First-principles data

CsTlBeF4 in P21/m by DFT (r2SCAN) => unit cell volume 255.2 Å³, number of formula units Z 2, volume per atom 18.23 Å³
Cs2InCrI5Cl in I4mm by MACE-MPA-0 (machine-learned potential) (remark: not the ground state) => unit cell volume 857.8 Å³, number of formula units Z 2, volume per atom 42.89 Å³
V2CoNiSi2 in P-4m2 by MACE-MPA-0 (machine-learned potential) => cell volume 81.98 Å³, number of atoms in the cell 6
CdZn2SeTe2 in I-4m2 by vdW-DF3-opt2 => unit-cell volume 343.5 Å³, number of formula units Z 2, volume per atom 28.63 Å³
Fe3Sn in Fm-3m by DFT (PBE) => conventional cell volume 217.9 Å³, number of formula units Z 4
Re3P2S3 in P-62m by DFT (PBEsol) => volume of the conventional unit cell (Z = 1) 117.4 Å³, volume per atom 14.68 Å³
scandium aluminate (ScAlO3) in C2/c by SevenNet-l3i5 (machine-learned potential) => unit-cell volume (20 atoms) 194.0 Å³
AgCuSn2 in P-3m1 by DFT (PBE) => unit cell volume (4 atoms) 86.34 Å³
MgZn2Te3 in P-4m2 by r2SCAN+D3(BJ) => cell volume (12 atoms) 356.2 Å³, volume per atom 29.68 Å³
CaBe2N2 in I4/mcm by DFT (r2SCAN) => unit cell volume (Z = 4) 209.4 Å³
1T-hafnium ditelluride in P-3m1 by r2SCAN+D3(BJ) => volume of the unit cell 92.44 Å³, number of formula units Z 1
Ga7AlAs8 in P-4m2 by DFT (PBEsol) => cell volume 362.8 Å³, number of formula units Z 1